DFT-r2SCAN predicts that W5Pt3 (Cmmm) has a formation energy of -0.10 eV per atom. r2SCAN+SOC predicts that hole transport in gamma-P3N5 (Imm2) has a Seebeck coefficient at 600 K (doping 1e+18 per cm³) of 725 μV/K, a Seebeck coefficient at 600 K (doping 1e+19 per cm³) of 527 μV/K, a Seebeck coefficient at 600 K (doping 1e+20 per cm³) of 330 μV/K and a Seebeck coefficient at 600 K (doping 1e+21 per cm³) of 141 μV/K.